r²SCAN predicts that V2MoCr2 in R-3m has a field gradient's asymmetry (Cr) of 0.00, a quadrupole coupling size (Cr) of 1.50 MHz and a highest NQR line (Cr) of 0.749 MHz. r²SCAN+rVV10 predicts that P4/mmm Ba2Nb5O9(001) on Pm-3m BaZrO3(100) (remark: this method failed a lab check: work of separation) has a work of separation of 2.66 J/m². HSE gives Ra2ReF8 in C2/m a calculated band gap of 4.02 eV. r²SCAN gives Sr3Cu2Fe2O5S2 in I4/mmm a mean phonon frequency (Sr) of 130 cm-1, a mean phonon frequency (Cu) of 92 cm-1, a mean phonon frequency (Fe) of 261 cm-1, a mean phonon frequency (O) of 375 cm-1 and a mean phonon frequency (S) of 226 cm-1. r²SCAN+rVV10 predicts that FrRb2PtO2 in Pnnm has an electron density of states mass of 8.6 m_e, an effective density of conduction states at 300 K of 6.3e+20 per cm³, a distance to the next conduction band of its spin of 0.00 eV, a hole mass of 9.7 m_e, a hole density of states mass of 11 m_e and an effective density of valence states at 300 K of 8.7e+20 per cm³. r²SCAN predicts that FeCo5 in Cmmm has a mean energy of a set of vacancies of 1.69 eV. r²SCAN predicts that La3Bi5O12 in I-43m (remark: signs depend on the cell's orientation) has a second-harmonic coefficient (d14) of 4.02 pm/V. r²SCAN predicts that fergusonite LuNbO4 in C2/c (at 300 K) has a lattice thermal conductivity of 4.9 W/(m K), an isotopically pure lattice thermal conductivity of 4.9 W/(m K), a lattice thermal conductivity in 100 nm grains of 3.7 W/(m K), a lattice thermal diffusivity of 1.9 mm²/s, an isochoric heat capacity of 2.65 MJ/(m³ K) and a heat capacity weighted anharmonic linewidth percent of frequency of 2.5. HSE predicts that Li2TcBr6 in R-3 has a calculated layer band gap of 2.93 eV. r²SCAN with HSE06 band edges predicts that Al on Zr's site in Ba3Zr2O7 in I4/mmm (remark: further charges may be stable) has an emission width at 300 K (electron capture at charge 0) of 0.65 eV. r²SCAN predicts that the (110) surface of antiperovskite Mn3PtN in Pm-3m (ending in MnPtN over 2 Mn) has a work function of 4.36 eV. HSE gives NiPtTaO6 in P4_2nm a calculated band gap of 0.00 eV. DD-r²SCANH predicts that BaCdPt2O6 in Amm2 has a calculated band gap of 2.20 eV. GGA-PBEsol gives Al2BN2P in Imm2 a formation energy of -0.90 eV per atom. GGA-PBEsol gives Ca4Pb2Bi in I-42d a volume of 31.4 Å³ per atom. MN15 gives TiSn2O6 in P312 (remark: doubtful: it includes the strain energy of another functional's geometry) an energy relative to the P-31m order with 67% unlike pairs of -53.87 meV/atom. r²SCAN predicts that Ni3Al5 in C2/c has a reflectance (450 nm) of 55 %, a reflectance (550 nm) of 60 %, a reflectance (633 nm) of 61 % and a reflectance (650 nm) of 61 %. r²SCAN+rVV10 predicts that the NbRuNiAl (100) surface in I-4m2 (6.0 Å thick film) has a surface energy of 2.66 J/m². GGA-PBEsol predicts that SrMgPt2Si2 in P-3m1 has a lowest optical phonon at the zone centre (negative if imaginary) of 73.47 cm⁻¹, a resistivity from phonons at 300 K (in the basal plane) of 11.22 μΩ cm, a resistivity from phonons at 300 K (along c) of 154.7 μΩ cm, an electron-phonon coupling constant λ of 0.458 and an electrons' mean free path at 300 K of 8.375 nm. r²SCAN+rVV10 predicts that Rb2NaScSb2 in Ibam has a mean Bader charge (Rb) of 0.73 e, a mean Bader charge (Na) of 0.79 e, a mean Bader charge (Sc) of 1.55 e and a mean Bader charge (Sb) of -1.90 e. PBEsol+SOC gives Co2NiSn in P4/mmm a density of states within about 0.2 eV of the Fermi level of 1.316 states/eV per atom, a largest spin moment on one atom of 1.005 μB and a largest orbital moment on one atom, in size of 0.060 μB. r²SCAN predicts that Nb2Rh3Zn in P4/mmm has a resistivity times mean free path along worst axis of 9.67 ×10⁻¹⁶ Ω m². r²SCAN gives La4Zr3O12 in P-1 a rms displacement along one axis at 298 K (La) of 0.068 Å, a rms displacement along one axis at 298 K (Zr) of 0.063 Å and a rms displacement along one axis at 298 K (O) of 0.084 Å. r²SCAN with HSE06 band edges predicts that Al substituting for Mg in YAgMgF6 in P4_2nm (defect formation energy minimized over growth conditions) (remark: further charges may be stable) has a formation energy with Fermi level in mid gap of 1.84 eV. r²SCAN+rVV10 predicts that CaBiMn2GaO8 in P21/m has a magnetic moment of 0.00 μB per atom. SCAN+rVV10 gives CuInGe2O6 in R3 a density of states within about 0.2 eV of the Fermi level of 0.646 states/eV per atom. HSE06 + SOC predicts that BaAg2SnSeS3 in P1 has a undoped Seebeck coefficient with scattering by density of states (600 K) of -463 μV/K and a undoped Seebeck coefficient with scattering by density of states (900 K) of -294 μV/K. r²SCAN predicts that Ca4Cu3Al in Pmm2 has an elastic constant (C11) of 44.8 GPa, an elastic constant (C12) of 28.1 GPa, an elastic constant (C13) of 33.0 GPa, an elastic constant (C22) of 65.1 GPa, an elastic constant (C23) of 29.8 GPa and an elastic constant (C33) of 48.8 GPa. HSE predicts that Fr2NiF4 in I4/mmm has a sizes of the largest moments within atomic spheres (Ni) of 1.74 μB. r²SCAN predicts that Ba2PdGa5 in Cmcm has a width of hyperbolic range of 0.00 eV and a mean interband ε2 from 800 to 2500 nm of 43. r²SCAN predicts that Mg2In in P-1 has an elastic constant (C24) of 1.1 GPa, an elastic constant (C25) of 0.4 GPa, an elastic constant (C26) of -0.4 GPa, an elastic constant (C34) of 0.0 GPa, an elastic constant (C35) of 0.2 GPa and an elastic constant (C36) of 0.2 GPa. r²SCAN+rVV10 predicts that a CaAg(111) (Cmcm)/CaO(100) (Fm-3m) stack has a shortest distance across of 2.36 Å and an interface dipole of 1.79 eV.